DFT results

Ti2Fe2IrPtAl2 [P-4m2] was studied in r²SCAN, where its shear modulus equals 101 GPa, its Young modulus equals 257 GPa, its Poisson's ratio ν equals 0.27, its volumetric mass density equals 9.93 g/cm3, its B equals 186 GPa and its universal anisotropy factor AU equals 0.31.
Within r²SCAN+rVV10, trigonal RbCdSbI₆ [P312, no. 149] is found to have a principal EFG component Vzz at the Sb site of -0.31 ×10²¹ V/m², an electric field gradient asymmetry η at the antimony nucleus of 0.00, an abs(CQ) for Sb of 4.03 MHz, a highest zero-field quadrupole resonance frequency of the Sb nuclei of 1.21 MHz, a principal EFG component Vzz at the I site of -32.6 ×10²¹ V/m² and an electric field gradient asymmetry η at the iodine nucleus of 0.90.
Hf2Mo3Si4 [P21/c] was studied in HSE06, where its electronic DOS in a window of about ±0.4 eV centered on the Fermi energy equals 0.437 states/eV per atom.
tetragonal Sr₂FeTcO₆ [I4/m, no. 87] was studied in r²SCAN+U, where its principal EFG component Vzz at the Sr site equals -2.43 ×10²¹ V/m², its electric field gradient asymmetry η at the strontium nucleus equals 0.00, its abs(CQ) for Sr equals 17.9 MHz, its highest zero-field quadrupole resonance frequency of the Sr nuclei equals 2.99 MHz, its principal EFG component Vzz at the Fe site equals 0.58 ×10²¹ V/m² and its electric field gradient asymmetry η at the iron nucleus equals 0.00.
Within r²SCAN + SOC, orthorhombic Li₄Sr₃Sb₄ [Immm, no. 71] (remark: The undoped crystal's own electrons and holes change the coefficient by 10 μV/K or more up to 10²⁰ per cm³ at 300 K, up to 10²¹ at 600 K and up to 10²¹ at 900 K, and the second set's often at heavier doping and lower temperature too. Those values, of which some even have their sign reversed, hang on the overlap, and on giving electrons and holes the same relaxation time. r2SCAN can close a real gap. HSE06 gives these bands no gap) is found to have a Seebeck coefficient S (undoped, DOS scattering, 300 K) of -33 μV K⁻¹, a Seebeck coefficient S (undoped, DOS scattering, 600 K) of -55 μV K⁻¹ and a Seebeck coefficient S (undoped, DOS scattering, 900 K) of -66 μV K⁻¹.
GeSi5N8 [F-43m] (+1.6% uniaxial strain along [111], other dimensions held) was studied in PBEsol, where its theoretical direct gap Eg,dir equals 3.296 eV.
cubic MgSc₂Te₄ [Fd3̄m, no. 227] was studied in r²SCAN+rVV10, where its largest eigenvalue of κ_lat (r2SCAN, phonon BTE, T = 300 K) equals 3.84 W/m·K.
Within r²SCAN, monoclinic TiP₄O₁₂ [C2/c, no. 15] is found to have an avg. Bader charge (Ti) of 2.48 e, an avg. Bader charge (P) of 3.88 e and an avg. Bader charge (O) of -1.50 e.
Within r²SCAN+U, orthorhombic PbZnNiO₄ [Imma, no. 74] is found to have an effective hole mass parallel to a of 0.76 m_e and a b-axis hole mass mh,b of 18 m_e.
Co5Ni4 [I4/mmm] was studied in PBEsol, where its plasma frequency of the majority-spin carriers equals 5.3 eV, its Fermi-level DOS of majority-spin electrons equals 0.16 per eV per atom, its majority-spin electron–phonon coupling constant λ equals 0.062, its majority-spin transport electron-phonon coupling constant equals 0.059, its Drude plasma energy ħω_p in the minority-spin channel equals 2.7 eV and its N(EF) for minority spin equals 0.94 per eV per atom.
Within r²SCAN, a substitutional lithium dopant (LiGe) in hexagonal-diamond Ge [P6₃/mmc, no. 194] (3.12% Li) is found to have a unit cell dimension a of 3.984 Å, a c of 6.653 Å, an average of the 4 shortest interatomic distances from the doping site of 2.459 Å and a per-atom volume change ΔV/V0 of 0.300 %.
Within r²SCAN+rVV10, a-Ta₀.₅₉Al₀.₂₈Bi₀.₁₃O₂.₀₉ (remark: a learned potential made the glass; this method failed its lab check; its conductivities tend to be low) is found to have a thermal conductivity (Allen-Feldman, 600 K) of 0.761 W/m·K.
Within r²SCAN, monoclinic Sr₅In₄ [C2/m, no. 12] is found to have a width of the hyperbolic frequency range of 0.00 eV and an average imaginary part of the interband relative permittivity (800–2500 nm) of 23.
cubic ZrTe₂ [Fd3̄m, no. 227] (on the lattice of TiTe2) was studied in HSE06, where its theoretical band gap equals 0.00 eV.
orthorhombic Y₂Rh [Pnma, no. 62] was studied in r²SCAN, where its average volume per atom equals 24.5 A^3/atom.
Within r²SCAN, hexagonal BiTa₃S₆ [P6₃/mcm, no. 193] is found to have a shear modulus of 53 GPa and a Young modulus of 130 GPa.
Within r²SCAN+U, CaAg2CuF6 [P21/c] is found to have an avg. Bader charge (Ag) of 0.78 e, an avg. Bader charge (Ca) of 1.67 e, an avg. Bader charge (Cu) of 1.45 e and an avg. Bader charge (F) of -0.78 e.
Within PBEsol, trigonal Cs₄Sn₃PbSb₄ [P3m1, no. 156] (-0.8% biaxial strain in the (10-10) plane) is found to have a frequency of the lowest Γ-point optical mode (negative values denote imaginary frequencies) of 31.02 cm-1.
Within r²SCAN, tetragonal MnRuZn₂ [I4/mmm, no. 139] is found to have an avg. Bader charge (Mn) of 0.64 e, an avg. Bader charge (Ru) of -0.72 e and an avg. Bader charge (Zn) of 0.04 e.
Within r²SCAN, Tm2Ni3B6 [Cmmm] is found to have a bare conduction-electron plasma energy Ep of 3.36 eV, a smallest principal Drude plasma energy ħω_p of 2.77 eV, a first (lowest) plasmon energy of 19.12 eV, a −ε1/ε2 at 633 nm of 0.26, a solar absorptance αs (opaque) of 43 % and a visible light transmission (VLT) through a 10 nm film of 28 %.
the monoclinic EuAl₃(BO₃)₄(001) surface [C2, no. 5] (O-terminated, with O and B beneath, from the bulk band edges) was studied in r²SCAN, where its surface electron affinity (EA) equals 6.74 eV.
tetragonal ZrPd₁₂Sn₃ [P4/mmm, no. 123] was studied in r²SCAN, where its 4d-projected electron count per Zr site in the occupied bands equals 2.7, its mean energy of the filled zirconium 4d states measured from the Fermi level equals -3.25 eV, its 4d-projected electron count per Pd site in the occupied bands equals 9.3, its mean energy of the filled palladium 4d states measured from the Fermi level equals -3.03 eV, its 5s-projected electron count per Sn site in the occupied bands equals 1.4 and its mean energy of the filled tin 5s states measured from the Fermi level equals -7.75 eV.
amorphous Ge28Si21Ga20Te31 was studied in r²SCAN+rVV10 (remark: a learned potential made the glass), where its gravimetric density equals 4.968 g/cm3, its Young modulus equals 57.729 GPa, its average number of nearest neighbors per atom equals 3.550, its mean bond distance equals 2.543 Å and its per-atom formation energy equals 0.011 eV per atom.
W2Nb3C5 [P-6m2] was studied in r²SCAN, where its formation energy equals -0.24 eV per atom.